DFT results

1. Tm₄Ir₇Ge₆ (Im3̄m, #229): DFT (r2SCAN) shortest Ir–Ge distance 2.57 angstrom, shortest Tm–Ir distance 2.93 angstrom
2. BaMnF₄ (I4₁/amd, #141): r2SCAN+U n-type DOS effective mass 0.65 m_0, effective density of states in the conduction band at 300 K 1.3e+19 cm^-3, E(next same-spin CB) − E(lowest CB) 1.77 eV, effective hole mass 10 m_0, hole DOS effective mass 27 m_0, valence band effective density of states N_v at 300 K 3.5e+21 cm^-3
3. SrCu4Sn2 (I4/mcm): DFT (r2SCAN) orbital-resolved DOS at E_F for Sr 4d (eV⁻¹ per Sr atom) 0.32, orbital-resolved DOS at E_F for Cu 3d (eV⁻¹ per Cu atom) 0.10, orbital-resolved DOS at E_F for Sn 5s (eV⁻¹ per Sn atom) 0.038, orbital-resolved DOS at E_F for Sn 5p (eV⁻¹ per Sn atom) 0.48
4. LuNiO₃ (Imma, #74): DFT (r2SCAN) net magnetic moment μ 0.2 μ_B/atom